Calculated properties

- hexagonal close-packed Zn: PBE+D3(BJ) unit cell volume (2 atoms) 28.52 Å³, volume per atom 14.26 Å³
- W3MoS4Se4 (Cm): GFN1-xTB (tight binding) cell volume V 431.8 Å³, number of formula units Z 2
- BiSBr (Pnma): r2SCAN+rVV10 conventional cell volume (Z = 4) 349.8 Å³, volume per atom 29.15 Å³
- CsBF4 (P4/n): r2SCAN meta-GGA conventional cell volume (Z = 2) 198.8 Å³